First-principles data

Formula	Space group	Theory	Remark	Result
Fe4Ga2B	I4/mcm	r2SCAN	-	cell volume V 330.4 Å³; number of formula units Z 4
Ba₆GeSn₂	P6̄2m	r2SCAN	-	cell volume (Z = 1) 381.0 Å³
C₃₆H₂₈N₂NiO₂	P1̄	r²SCAN+rVV10	-	cell volume (Z = 1) 650.0 Å³; volume per atom 9.420 Å³
CdZnSe2	P-4m2	MACE-MPA-0 (machine-learned potential)	-	unit-cell volume 107.2 Å³; number of formula units Z 1
BiSbAlS4I	Cm	LDA	-	cell volume 385.3 Å³; number of formula units Z 2
Cs4PoS	P4/mmm	r²SCAN+rVV10	-	volume of the conventional unit cell 311.6 Å³; number of atoms in the cell 6
H4MnO2BrCl	Cm	r2SCAN	not the ground state	conventional cell volume 248.1 Å³; number of formula units Z 2
I₃PbTl	Cmcm	rVV10	-	unit cell volume (Z = 4) 839.4 Å³; volume per atom 41.97 Å³
MgInAlO4	R3m	r2SCAN	-	unit cell volume (hexagonal axes, Z = 3) 233.8 Å³
In2HfO5	P-1	r2SCAN	-	unit-cell volume 406.7 Å³; number of atoms in the cell 32; volume per atom 12.71 Å³
Ag₃In₃Y₂	P6̄m2	PET-OMat-S (machine-learned potential)	-	volume of the conventional unit cell (8 atoms) 204.5 Å³
AuGeBi	P3m1	r2SCAN	-	unit cell volume (Z = 1) 71.36 Å³
Ba₂LuRbS₄	Cmmm	r²SCAN+rVV10	-	unit-cell volume (16 atoms) 469.3 Å³
SSe₃Sr₄	P2/c	PBEsol	-	volume of the conventional unit cell 463.0 Å³; number of formula units Z 2
LaN₂Sr	C2/m	r2SCAN	-	unit cell volume 317.8 Å³; number of formula units Z 4
AgHf₅	P4/mmm	MACE-MPA-0 (machine-learned potential)	-	unit cell volume 128.5 Å³; number of atoms in the cell 6
SScTe	Cmcm	r²SCAN+rVV10	-	volume of the conventional unit cell (Z = 4) 299.2 Å³
Fe₂Ni₄PdPt	P4/mmm	r2SCAN	-	volume of the unit cell 97.45 Å³; number of atoms in the cell 8
Ag₂CrGaSe₄	C2	r²SCAN+rVV10	-	cell volume (Z = 4) 769.6 Å³
ScSe₂Tl	R3̄m	SevenNet-0 (machine-learned potential)	-	volume of the unit cell (hexagonal axes, 12 atoms) 317.0 Å³
Mg₂O₆SiTi	R3	rigid-ion Morse (force field)	-	volume of the unit cell (hexagonal axes, Z = 3) 297.1 Å³
C₃KMnN₃	Fm3̄m	SevenNet-0 (machine-learned potential)	-	cell volume (64 atoms) 1017 Å³; volume per atom 15.90 Å³
Ag₄Cl₅Cu	R3m	r²SCAN+rVV10	-	volume of the unit cell (hexagonal axes, Z = 3) 704.1 Å³; volume per atom 23.47 Å³
MgZnHf2O6	R3	PBEsol	-	cell volume (hexagonal axes, 30 atoms) 343.2 Å³
Cu₂F₆Ti	P3̄1m	PBEsol	-	cell volume V 105.5 Å³; number of formula units Z 1; volume per atom 11.72 Å³
Ba₂FInO₃	P4/nmm	HSE06	-	cell volume V 242.8 Å³; number of atoms in the cell 14
AgCo₂Sn₄	C2/m	MACE-MPA-0 (machine-learned potential)	-	volume of the unit cell (Z = 2) 280.5 Å³
Ba₂CuO₃	Immm	SevenNet-l3i5 (machine-learned potential)	-	unit cell volume (12 atoms) 211.0 Å³; volume per atom 17.59 Å³
Fe4S3	P-1	r²SCAN+rVV10	-	unit cell volume (Z = 2) 248.2 Å³
Mo₄NbTa	Cmmm	PET-MAD-S 1.6 (machine-learned potential)	-	volume of the unit cell 197.1 Å³; number of formula units Z 2
MoO₅Pa	C2/c	r2SCAN	-	conventional cell volume 387.5 Å³; number of atoms in the cell 28; volume per atom 13.84 Å³
CuLaMgP₂	P3m1	PET-MAD-S 1.6 (machine-learned potential)	-	cell volume V 103.3 Å³; number of atoms in the cell 5